r2SCAN+U predicts that BaSrMnO4 (No. 107) has a nearest neighbours (Mn–O) of 1.92 Å, a nearest neighbours (Sr–O) of 2.60 Å and a nearest neighbours (Ba–O) of 2.62 Å.
r2SCAN predicts that K3Sm(PO4)2 (No. 11) has a nearest neighbours (P–O) of 1.53 Å, a nearest neighbours (Sm–O) of 2.31 Å and a nearest neighbours (K–O) of 2.62 Å.
r2SCAN+rVV10 gives AuSCl5 (No. 14) a nearest neighbours (S–Cl) of 2.01 Å and a nearest neighbours (Au–Cl) of 2.28 Å.
r2SCAN gives CeCu6O8Cl (No. 225) a nearest neighbours (Cu–O) of 1.92 Å, a nearest neighbours (Ce–O) of 2.32 Å and a nearest neighbours (Cu–Cl) of 3.28 Å.
r2SCAN+rVV10 gives C13H10CdFNO5 (No. 2) a nearest neighbours (Cd–O) of 2.20 Å.
r2SCAN predicts that Y7Ru6Sn23 (No. 164) has a nearest neighbours (Ru–Sn) of 2.65 Å, a nearest neighbours (Sn–Sn) of 2.98 Å and a nearest neighbours (Y–Sn) of 3.11 Å.
r2SCAN+rVV10 predicts that MnSe2 (No. 64) has a nearest neighbours (Mn–Se) of 2.48 Å.
r2SCAN gives Li2Ce2O2TeSe (No. 99) a nearest neighbours (Ce–O) of 2.37 Å, a nearest neighbours (Li–Se) of 2.56 Å and a nearest neighbours (Li–Te) of 2.73 Å.
r2SCAN+rVV10 gives Rb2PbBi2 (No. 12) a nearest neighbours (Bi–Bi) of 3.07 Å, a nearest neighbours (Pb–Bi) of 3.11 Å, a nearest neighbours (Rb–Bi) of 3.67 Å and a nearest neighbours (Rb–Pb) of 3.79 Å.
r2SCAN predicts that LiRh3Cd4 (No. 139) has a nearest neighbours (Rh–Cd) of 2.74 Å and a nearest neighbours (Li–Cd) of 2.78 Å.
r2SCAN+U predicts that Tl3PuF7 (No. 8) has a nearest neighbours (Pu–F) of 2.18 Å and a nearest neighbours (Tl–F) of 2.53 Å.
r2SCAN predicts that CrFe14Zn (No. 65) has a nearest neighbours (Fe–Fe) of 2.46 Å, a nearest neighbours (Cr–Fe) of 2.49 Å and a nearest neighbours (Fe–Zn) of 2.49 Å.
r2SCAN gives CoIn2IO8 (No. 65) a nearest neighbours (Co–O) of 1.84 Å, a nearest neighbours (I–O) of 1.88 Å and a nearest neighbours (In–O) of 2.10 Å.
r2SCAN+rVV10 predicts that La2MgCoSb (No. 123) has a nearest neighbours (Mg–Co) of 2.47 Å, a nearest neighbours (La–Co) of 2.57 Å and a nearest neighbours (La–Sb) of 3.56 Å.
r2SCAN+rVV10 predicts that C7H10I2N2OSe (No. 2) has a nearest neighbours (H–N) of 1.02 Å, a nearest neighbours (C–H) of 1.08 Å, a nearest neighbours (C–O) of 1.23 Å, a nearest neighbours (C–N) of 1.34 Å, a nearest neighbours (C–C) of 1.36 Å and a nearest neighbours (C–Se) of 1.87 Å.
r2SCAN gives LaAu2Ge3 (No. 139) a nearest neighbours (Ge–Ge) of 2.47 Å, a nearest neighbours (Au–Ge) of 2.51 Å and a nearest neighbours (La–Ge) of 3.34 Å.